According to r2SCAN, YAu2Zn (Pnma) has a resistivity times mean free path along worst axis of 25.7 ×10⁻¹⁶ Ω m².
According to r2SCAN, Au4In2SnBi (Fmmm) has a resistivity times mean free path along worst axis of 10.9 ×10⁻¹⁶ Ω m².
At the r2SCAN level, V3PdN (Cmcm) shows a resistivity times mean free path along worst axis of 36.1 ×10⁻¹⁶ Ω m².
According to r2SCAN, YPd2Ga2 (I4/mmm) has a resistivity times mean free path along worst axis of 20.1 ×10⁻¹⁶ Ω m².
According to r2SCAN, Mg2Al17 (R-3m) has a resistivity times mean free path along worst axis of 9.60 ×10⁻¹⁶ Ω m².
At the r2SCAN level, Zr5MoN6 (C2/m) shows a resistivity times mean free path along worst axis of 13.7 ×10⁻¹⁶ Ω m².
At the r2SCAN level, Y5Rh2Au (I4/mcm) shows a resistivity times mean free path along worst axis of 34.4 ×10⁻¹⁶ Ω m² and a spin polarisation of current of -1 %.
According to r2SCAN+U, Sr4NiCoFe2O12 (Cm) has a resistivity times mean free path along worst axis of 41.0 ×10⁻¹⁶ Ω m² and a spin polarisation of current of 95 %.
At the r2SCAN level, Y2Mg (Cmcm) shows a resistivity times mean free path along worst axis of 25.5 ×10⁻¹⁶ Ω m².
At the r2SCAN level, LaHgSi (Cmcm) shows a resistivity times mean free path along worst axis of 32.1 ×10⁻¹⁶ Ω m².
According to r2SCAN, SrAl2Si2 (P-3m1) has a resistivity times mean free path along worst axis of 315 ×10⁻¹⁶ Ω m².
At the r2SCAN level, VCrB4 (P6/mmm) shows a resistivity times mean free path along worst axis of 18.3 ×10⁻¹⁶ Ω m².
At the r2SCAN level, Au4ZnAl2 (Pbam) shows a resistivity times mean free path along worst axis of 15.2 ×10⁻¹⁶ Ω m².
At the r2SCAN level, Ca3Cu2Ge4 (C2/m) shows a resistivity times mean free path along worst axis of 47.2 ×10⁻¹⁶ Ω m².
At the r2SCAN level, Ti7Rh (Immm) shows a resistivity times mean free path along worst axis of 26.1 ×10⁻¹⁶ Ω m².
At the r2SCAN level, Ca2Sc3Pt4 (P2_1/c) shows a resistivity times mean free path along worst axis of 39.9 ×10⁻¹⁶ Ω m².